DFT results

Q: What does DFT (r2SCAN) give for Mg4Rh3Ag [I4/mmm]?
A: The second-order elastic constant C$_{11}$ is 198 GPa, the second-order elastic constant C$_{12}$ is 55.6 GPa, the second-order elastic constant C$_{13}$ is 84.5 GPa, the second-order elastic constant C$_{33}$ is 164 GPa, the second-order elastic constant C$_{44}$ is 71.2 GPa and the second-order elastic constant C$_{66}$ is 43.8 GPa.

Task: estimate the r2SCAN+U result for MnSc2VO6 [P1].
Answer: second-order elastic constant C$_{44}$ 72.6 GPa, second-order elastic constant C$_{55}$ 69.3 GPa, second-order elastic constant C$_{66}$ 78.1 GPa, second-order elastic constant C$_{14}$ 12.7 GPa, second-order elastic constant C$_{15}$ -10.5 GPa and second-order elastic constant C$_{16}$ 4.6 GPa

Task: estimate the DFT (r2SCAN) result for Na4Cr3UO14 [P-1].
Answer: second-order elastic constant C$_{44}$ 13.7 GPa, second-order elastic constant C$_{55}$ 19.8 GPa, second-order elastic constant C$_{66}$ 13.7 GPa, second-order elastic constant C$_{14}$ -1.0 GPa, second-order elastic constant C$_{15}$ 3.5 GPa and second-order elastic constant C$_{16}$ -2.1 GPa

Task: estimate the DFT (r2SCAN) result for Fe$_{6}$AlB$_{2}$ [Immm, orthorhombic].
Answer: second-order elastic constant C$_{11}$ 308 GPa, second-order elastic constant C$_{12}$ 137 GPa, second-order elastic constant C$_{13}$ 97.1 GPa, second-order elastic constant C$_{22}$ 244 GPa, second-order elastic constant C$_{23}$ 146 GPa and second-order elastic constant C$_{33}$ 314 GPa

Q: What does DFT (r2SCAN) give for KBi$_{2}$CuS$_{4}$ [Cmc2$_{1}$, orthorhombic]?
A: The second-order elastic constant C$_{11}$ is 98.2 GPa, the second-order elastic constant C$_{12}$ is 24.6 GPa, the second-order elastic constant C$_{13}$ is 12.8 GPa, the second-order elastic constant C$_{22}$ is 48.3 GPa, the second-order elastic constant C$_{23}$ is 14.6 GPa and the second-order elastic constant C$_{33}$ is 39.2 GPa.

Q: What does DFT (r2SCAN) give for Y$_{6}$CAs$_{2}$ [P2$_{1}$/c, monoclinic]?
A: The second-order elastic constant C$_{11}$ is 102 GPa, the second-order elastic constant C$_{12}$ is 42.2 GPa, the second-order elastic constant C$_{13}$ is 33.9 GPa, the second-order elastic constant C$_{22}$ is 131 GPa, the second-order elastic constant C$_{23}$ is 53.0 GPa and the second-order elastic constant C$_{33}$ is 102 GPa.

Task: estimate the r2SCAN+U result for CoAs$_{2}$Te$_{2}$O$_{10}$ [P$\bar{1}$, triclinic].
Answer: second-order elastic constant C$_{45}$ -8.3 GPa, second-order elastic constant C$_{46}$ -4.8 GPa and second-order elastic constant C$_{56}$ 6.6 GPa

Task: estimate the DFT (r2SCAN) result for Y2Zn [Pnma].
Answer: second-order elastic constant C$_{44}$ 38.0 GPa, second-order elastic constant C$_{55}$ 32.6 GPa and second-order elastic constant C$_{66}$ 45.6 GPa

Q: What does DFT (r2SCAN) give for La2MnTiS6 [P21/c]?
A: The second-order elastic constant C$_{46}$ is 2.4 GPa.

Task: estimate the DFT (r2SCAN) result for AgCuPd$_{2}$F$_{8}$ [P$\bar{1}$, triclinic].
Answer: second-order elastic constant C$_{11}$ 67.6 GPa, second-order elastic constant C$_{12}$ 47.7 GPa, second-order elastic constant C$_{13}$ 52.9 GPa, second-order elastic constant C$_{22}$ 80.3 GPa, second-order elastic constant C$_{23}$ 63.2 GPa and second-order elastic constant C$_{33}$ 81.8 GPa

Q: What does DFT (r2SCAN) give for Ti$_{5}$Rh$_{4}$In [P4/mmm, tetragonal]?
A: The second-order elastic constant C$_{11}$ is 272 GPa, the second-order elastic constant C$_{12}$ is 74.3 GPa, the second-order elastic constant C$_{13}$ is 130 GPa, the second-order elastic constant C$_{33}$ is 222 GPa, the second-order elastic constant C$_{44}$ is 66.8 GPa and the second-order elastic constant C$_{66}$ is 48.1 GPa.

Task: estimate the DFT (r2SCAN) result for La8Co4Au [C2/m].
Answer: second-order elastic constant C$_{11}$ 52.0 GPa, second-order elastic constant C$_{12}$ 24.3 GPa, second-order elastic constant C$_{13}$ 30.1 GPa, second-order elastic constant C$_{22}$ 56.5 GPa, second-order elastic constant C$_{23}$ 26.4 GPa and second-order elastic constant C$_{33}$ 71.8 GPa